First-principles data

We ran DFT-PBEsol on Fe₃Pd₂Ni in Imma and found that its unit-cell volume is 298.2 Å³ and its number of formula units Z is 4.
When WRu3Si4 in R3 is calculated with mBEEF, the unit cell volume (hexagonal axes) is 312.5 Å³, the number of atoms in the cell is 24 and the volume per atom is 13.02 Å³.
When bcc W is calculated with DFT-PBEsol, the conventional cell volume is 31.44 Å³ and the number of atoms in the cell is 2.
We ran DFT-r2SCAN on Ba₂O(O₂) in I4₁/amd and found that its unit cell volume is 743.2 Å³ and its number of formula units Z is 8.
We ran HSE06+D3(BJ) on GaSnSe₃ in P3̄1m and found that its unit cell volume (10 atoms) is 244.6 Å³.
We ran PET-OMAD-S (machine-learned potential) on Li₂AgP in Cmcm and found that its unit cell volume (Z = 4) is 258.7 Å³ and its volume per atom is 16.17 Å³.
We ran PET-MAD-S 1.6 (machine-learned potential) on cubic double perovskite Ba₂YNbO₆ and found that its cell volume V is 604.9 Å³ and its number of atoms in the cell is 40.
We ran r2SCAN+rVV10 on BaAgBi in P6₃/mmc and found that its unit-cell volume (Z = 2) is 196.1 Å³.
When PtNiCu₂Al₄ in Pmm2 is calculated with DFT-PBE, the unit cell volume (Z = 1) is 107.3 Å³.
When ScTa2Ga4 in I4/mmm is calculated with DFT-PBEsol, the volume of the unit cell is 235.8 Å³ and the number of atoms in the cell is 14.
When A15 Nb₃Ga is calculated with DFT-r2SCAN, the unit-cell volume is 137.5 Å³ and the number of formula units Z is 2.
When PdCd in Pm3̄m is calculated with DFT-HSE06, the cell volume V is 34.35 Å³ and the number of formula units Z is 1.
When Nd₂Mn₃FeSi₄ in P4̄m2 is calculated with DFT-r2SCAN, the volume of the unit cell (10 atoms) is 171.6 Å³ and the volume per atom is 17.16 Å³.
We ran DFT-HSE06 on RuSnPb in Ima2 and found that its unit cell volume is 243.5 Å³ and its number of formula units Z is 4.
When Mo₂Sb₃BO₁₂ in C2/c is calculated with DFT-r2SCAN, the unit-cell volume is 932.4 Å³ and the number of atoms in the cell is 72.
When wurtzite GaSb is calculated with HSEsol, the unit cell volume (Z = 2) is 112.1 Å³ and the volume per atom is 28.03 Å³.
When Ba₃RuO₆ in P2₁/c is calculated with DFT-r2SCAN, the cell volume (Z = 2) is 333.8 Å³.
We ran DFT-r2SCAN on UNCl in P4/nmm and found that its volume of the unit cell (Z = 2) is 111.1 Å³.
When AlBN₂ in Pmma is calculated with rev-vdW-DF2, the cell volume (Z = 2) is 93.36 Å³.
We ran DFT-HSE06 on Fr₂AsOF₅ in I4mm and found that its unit cell volume (Z = 2) is 408.2 Å³.
We ran r2SCAN+U on Fe₃Sc₂GaO₉ in P3̄c1 and found that its cell volume is 326.1 Å³ and its number of formula units Z is 2.
We ran DFT (LDA) on hexagonal-diamond Ge and found that its cell volume is 87.28 Å³ and its number of atoms in the cell is 4.
We ran DFT-r2SCAN on HfRh₂Au in P4/mmm and found that its cell volume (Z = 1) is 63.16 Å³ and its volume per atom is 15.79 Å³.
We ran vdW-DF-cx on MgSn₂As₂ in R3̄m and found that its cell volume V (hexagonal axes) is 357.3 Å³, its number of atoms in the cell is 15 and its volume per atom is 23.82 Å³.